First-principles data

Q: What does r2SCAN give for FePt2 (C2/m)?
A: The volume is 14.5 Å³/atom.

Task: estimate the r2SCAN result for NpPd2Au3 (Imm2).
Answer: electrons per atom (filled shells, Au 5d) 9.6 and band centre from the Fermi level (filled shells, Au 5d) -4.59 eV

Task: estimate the r2SCAN+rVV10 result for C12H12CdO6 (C222_1).
Answer: electrons per atom (filled shells, Cd 4d) 10, band centre from the valence band top (filled shells, Cd 4d) -6.62 eV, electrons per atom (filled shells, H 1s) 0.6, band centre from the valence band top (filled shells, H 1s) -6.13 eV, electrons per atom (filled shells, C 2p) 2.7 and band centre from the valence band top (filled shells, C 2p) -4.79 eV

Task: estimate the r2SCAN result for La3Y3MgS8 (R-3m).
Answer: volume 24.2 Å³/atom

Q: What does r2SCAN+rVV10 give for RbGa3Cl8 (C2/m)?
A: The mean electron effective mass is 1.70 m_e.

Task: estimate the r2SCAN+rVV10 result for Ni(001) on BaO-ended BaZrO3(001) (cubic perovskite structure) (remark: this method failed a lab check: a work of adhesion's change between two substrates).
Answer: work of separation 1.14 J/m², work of adhesion (at most twice the metal's surface energy) 1.14 J/m² and contact angle 127 degrees

Task: estimate the HSE06 result for interstitial Al in B-Ta2O5 (C2/c).
Answer: zero phonon line (hole capture at charge +2) 4.17 eV, relaxation energy (hole capture at charge +2) 0.84 eV, mean phonon energy (hole capture at charge +2) 84 meV, lower bound on the Huang Rhys factor (hole capture at charge +2) 9.9, classical barrier to nonradiative capture (hole capture at charge +2) 3.30 eV and emission peak if radiative (hole capture at charge +2) 3.33 eV

Q: What does r2SCAN give for Y2MgAu4Al3 (P-4m2)?
A: The shear modulus is 30.2 GPa, the Young's modulus is 82.3 GPa, the Poisson ratio is 0.36, the density is 8.90 g/cm³, the hydrostatic bulk modulus is 101 GPa and the universal anisotropy index is 0.10.

Task: estimate the r2SCAN result for Ba2GeS3F2 (Pnma) (at 600 K).
Answer: lattice thermal conductivity (a) 1.8 W/(m K), lattice thermal conductivity (b) 1.3 W/(m K) and lattice thermal conductivity (c) 1.2 W/(m K)

Task: estimate the HSE06 result for BaPb2Cl6 (P-31m).
Answer: calculated least direct gap 4.56 eV

Task: estimate the r2SCAN result for Sr2ScO3Cl (P4/nmm).
Answer: electron density of states mass 0.68 m_e, effective density of conduction states at 300 K 1.4e+19 per cm³, distance to the next conduction band 0.07 eV, hole mass 1.8 m_e, hole density of states mass 3.7 m_e and effective density of valence states at 300 K 1.8e+20 per cm³

Task: estimate the r2SCAN result for HfNbMo (Amm2).
Answer: plasma frequency 3.93 eV, rms Fermi velocity 3.51 ×10⁵ m/s, resistivity times mean free path 12.1 ×10⁻¹⁶ Ω m², lowest plasma frequency 2.26 eV, highest plasma frequency 4.62 eV and resistivity times mean free path along best axis 8.83 ×10⁻¹⁶ Ω m²

Task: estimate the r2SCAN result for HfPdZnIn (F-43m).
Answer: interband ε2 (3 eV) 11 and interband ε2 (5 eV) 14

Q: What does r2SCAN+U give for CrTiO4 (C2/m)?
A: The calculated least direct gap is 0.70 eV.

Task: estimate the HSE06 + spin-orbit coupling result for Cu4CdZnSn2S8 (P-42m).
Answer: undoped conductivity over relaxation time (a, 600 K) 9.3e-05 ×10¹⁸ per Ω m s, undoped conductivity over relaxation time (a, 900 K) 0.0067 ×10¹⁸ per Ω m s, undoped conductivity over relaxation time (c, 600 K) 9.9e-05 ×10¹⁸ per Ω m s and undoped conductivity over relaxation time (c, 900 K) 0.0069 ×10¹⁸ per Ω m s

Task: estimate the r2SCAN result for La8NiRh5 (I-4).
Answer: field gradient Vzz (Ni) -7.79 ×10²¹ V/m², field gradient's asymmetry (Ni) 0.00, quadrupole coupling size (Ni) 30.5 MHz and highest NQR line (Ni) 15.3 MHz

Q: What does r2SCAN+rVV10 with HSE06 band edges give for P-4m2 InGaAs2(100) [zincblende (110)] on I-42d AgInS2(101)?
A: The valence offset (film less substrate) is 0.791 eV and the conduction offset (film less substrate) is -0.104 eV.

Task: estimate the HISS result for SrTiPt2Ga (I-4m2) (-1.5% biaxial strain in the (001) plane).
Answer: density of states within about 0.2 eV of the Fermi level 0.683 states/eV per atom, energy relative to the unstrained cell 3.473 meV/atom and mean in-plane stress, positive in tension -1.721 GPa

Q: What does r2SCAN give for Na2(O2)Cl (C2/m)?
A: The mean electron effective mass is 6.20 m_e.

Q: What does r2SCAN+rVV10 give for bismuth oxide (P-1) (spin-unpolarized)?
A: The formation energy is -1.26 eV/atom.
As measured, Bi2O3 (P21/c) has a formation enthalpy of -577 kJ/mol (298 K).

Q: What does PET-OMAD-S (machine-learned potential) give for Cu3AsS4 (P-43m)?
A: The lowest optical phonon at the zone centre (negative if imaginary) is 73.63 cm⁻¹.

Task: estimate the r2SCAN result for LiMg2Tl (Fm-3m).
Answer: electrons per atom (filled shells, Tl 6s) 1.7, band centre from the Fermi level (filled shells, Tl 6s) -7.50 eV, electrons per atom (filled shells, Tl 6p) 4.0 and band centre from the Fermi level (filled shells, Tl 6p) -2.64 eV

Task: estimate the Boltzmann equation in PET-MAD, on a structure that the potential relaxed and DFT didn't result for cadmium oxide (P6_3/mmc) (temperature: 300).
Answer: mean lattice thermal conductivity at 300 K by the Boltzmann equation in a learned potential 17.36 W/(m K), lattice thermal conductivity in its best direction at 300 K by the Boltzmann equation in a learned potential 24.80 W/(m K), lattice thermal conductivity in its worst direction at 300 K by the Boltzmann equation in a learned potential 13.64 W/(m K), ratio of the best direction's lattice thermal conductivity to the worst's at 300 K by the Boltzmann equation in a learned potential 1.82, mean lattice thermal conductivity with one isotope of each element at 300 K by the Boltzmann equation in a learned potential 17.81 W/(m K) and mean width of the phonons, as a share of their frequency, at 300 K by the Boltzmann equation in a learned potential 2.90 %

Q: What does r2SCAN give for SrMg5Ge3 (Cmcm)?
A: The resistivity times mean free path along worst axis is 740 ×10⁻¹⁶ Ω m².